First-principles data

YbFeRhGe2 [I-4m2] was studied in r²SCAN, where its convex hull distance ΔE_hull equals 30 meV/atom, its cohesive energy Ec equals 4.59 eV/atom, its total DOS at the Fermi energy equals 0.56 per eV per atom, its unrenormalized Sommerfeld coefficient γ0 equals 6.65 mJ/(mol K²), its ρ equals 9.28 g/cm^3 and its energy of formation including the spin-orbit interaction equals -0.619 eV/atom.

Gd2CrN2H2 [I4/mmm, no. 139] was studied in r²SCAN, where its convex hull distance ΔE_hull equals 0.0 meV/atom, its cohesive energy Ec equals 4.81 eV/atom, its total DOS at the Fermi energy equals 0.13 per eV per atom, its unrenormalized Sommerfeld coefficient γ0 equals 2.17 mJ/(mol K²) and its ρ equals 8.19 g/cm^3.